DFT results

CdSnO3 (cadmium metastannate) [No. 161] by r²SCAN => cell volume V (hexagonal axes) 371.7 Å³, number of formula units Z 6, volume per atom 12.39 Å³
Mg9Ag11In4 [No. 65] by r²SCAN => cell volume V (48 atoms) 914.9 Å³
AgBi2SbO6 [No. 6] by r²SCAN+rVV10 => cell volume V 288.8 Å³, number of formula units Z 2
LiZrNiAl [No. 216] by GGA-PBE => cell volume V (16 atoms) 234.1 Å³
β-PdCu by r²SCAN => cell volume V 26.46 Å³, number of atoms in the cell 2, volume per atom 13.23 Å³
WMoN2 [No. 156] by PET-OMAD-S (machine-learned potential) => cell volume V (8 atoms) 79.47 Å³
YInGaAlN4 [No. 6] by optPBE-vdW => cell volume V (Z = 1) 111.5 Å³
BaB2N2F2 [No. 147] by r²SCAN+rVV10 => cell volume V (21 atoms) 284.8 Å³